We ran r2SCANh, of the electrons alone, at long wavelengths on monoclinic La(CN2)Cl in P2_1/m and found that its birefringence is 0.389 and its real part of the refractive index is 2.057.